Computed values

Task: estimate the r²SCAN+rVV10 result for ScZrBi2 in Pmma.
Answer: bulk modulus 76 GPa